Computed values

Compound & Symmetry & Method & Result \\
\hline
Cs2ZnF4 & I4/mmm & DFT-r2SCAN & unit cell volume (14 atoms) 263.9 Å³ \\
triclinic C$_{6}$H$_{8}$Br$_{4}$Hg$_{2}$N$_{2}$ & P-1 & r2SCAN+D3(BJ) & volume of the unit cell 335.4 Å³; number of formula units Z 1 \\
tetragonal CuZrSiAs & P4/nmm & DFT-r2SCAN & cell volume V (8 atoms) 129.3 Å³; volume per atom 16.16 Å³ \\
orthorhombic NpLuSe$_{4}$ & Pmma & r2SCAN+rVV10 & cell volume V 287.2 Å³; number of formula units Z 2; volume per atom 23.93 Å³ \\
rhombohedral GaInNAs & R3m & N12 & cell volume (hexagonal axes) 451.7 Å³; number of formula units Z 6 \\
orthorhombic CdCu$_{2}$GeSe$_{2}$Te$_{2}$ & Fmm2 & DFT-r2SCAN & unit cell volume (Z = 4) 826.0 Å³ \\
BaBiCoO4 & P21/c & r2SCAN+U & unit cell volume 444.4 Å³; number of atoms in the cell 28 \\
monoclinic ordered Hf$_{0.5}$Zr$_{0.5}$S$_{2}$ & C2/m & PET-OMat-S+D3(BJ) (machine-learned potential) & volume of the unit cell (12 atoms) 259.9 Å³ \\
tetragonal InMg$_{2}$NaS$_{4}$ & I-42m & DFT-HSE06 & unit cell volume 393.7 Å³; number of formula units Z 2 \\
wolframite-type NbScO$_{4}$ & P2/c & MACE-MPA-0 (machine-learned potential) & volume of the conventional unit cell (Z = 2) 144.8 Å³ \\
BaWO4 & P21/c & DFT-r2SCAN & volume of the conventional unit cell (Z = 8) 712.8 Å³ \\
cubic AgNaK$_{2}$F$_{6}$ & Fm-3m & DFT-PBEsol & unit-cell volume 619.7 Å³; number of formula units Z 4 \\
zinc-blende MgTe & - & DFT-HSE06 & cell volume V (Z = 4) 270.0 Å³ \\
B2 AuY & Pm-3m & DFT-r2SCAN & unit-cell volume (Z = 1) 46.06 Å³ \\
tetragonal Pd$_{6}$MnV & P4/mmm & DFT-r2SCAN & cell volume V (8 atoms) 117.0 Å³ \\
monoclinic AgPd$_{2}$Ba$_{2}$ & C2/c & DFT-r2SCAN & cell volume V (Z = 4) 536.2 Å³ \\
trigonal Pt$_{2}$VSe$_{6}$ & P-3m1 & PBE+D3(BJ) & volume of the conventional unit cell 180.3 Å³; number of formula units Z 1 \\
triclinic NbGaO$_{4}$ & P-1 & DFT-r2SCAN & unit cell volume (12 atoms) 149.9 Å³ \\
AlB2-type CrB$_{2}$ & - & DFT-r2SCAN & cell volume 23.51 Å³; number of atoms in the cell 3 \\
rhombohedral InNaO$_{2}$ & R-3m & DFT-PBEsol & volume of the unit cell (hexagonal axes, Z = 3) 149.3 Å³; volume per atom 12.45 Å³ \\
chalcostibite CuSbS$_{2}$ & - & r2SCAN+D3(BJ) & unit cell volume 326.6 Å³; number of formula units Z 4; volume per atom 20.41 Å³ \\
Nb5Sn & Cmmm & DFT-PBEsol & cell volume V (Z = 2) 216.3 Å³; volume per atom 18.02 Å³ \\
tetragonal BaNa$_{4}$O$_{3}$ & I-4m2 & DFT-r2SCAN & unit-cell volume 270.7 Å³; number of atoms in the cell 16; volume per atom 16.92 Å³ \\
cubic perovskite PbSnO3 & Pm-3m & DFT-PBE & unit-cell volume (5 atoms) 70.10 Å³; volume per atom 14.02 Å³ \\
hexagonal Mo$_{3}$HgS$_{6}$ & P6$_{3}$22 & r2SCAN+rVV10 & unit cell volume 466.2 Å³; number of formula units Z 2; volume per atom 23.31 Å³ \\
orthorhombic ZrHf$_{3}$N & Immm & DFT-r2SCAN & unit cell volume (20 atoms) 371.0 Å³ \\
monoclinic Ga$_{8}$Pd$_{3}$Y$_{3}$ & C2/m & DFT-r2SCAN & conventional cell volume 506.5 Å³; number of formula units Z 2 \\
tetragonal Hg$_{3}$Pt & P4/nmm & DFT-r2SCAN & unit cell volume 385.8 Å³; number of formula units Z 4; volume per atom 24.11 Å³ \\
orthorhombic NiAsTe & Immm & DFT-PBEsol & cell volume 217.2 Å³; number of formula units Z 4 \\
cubic Zr$_{3}$HfO & Pm-3m & DFT-PBEsol & unit cell volume 90.15 Å³; number of atoms in the cell 5 \\
B2 GaRh & - & GAM & unit cell volume (2 atoms) 27.91 Å³ \\
orthorhombic BiSeBr & Pmn2$_{1}$ & r2SCAN+rVV10 & cell volume V (Z = 2) 184.4 Å³; volume per atom 30.73 Å³ \\